DFT results

Calculations on TbRhSn [P6̄2m] with r2SCAN, harmonic yield a r2SCAN frequency of the lowest optical mode at Γ (negative values denote imaginary frequencies) of 82 cm^-1, a max. phonon frequency at q = 0 (r2SCAN, without NAC) of 185 cm^-1, an E_ZPE (r2SCAN) of 21.3 meV atom⁻¹ and a vib. entropy (298 K, r2SCAN) of 125.4 J/(mol K).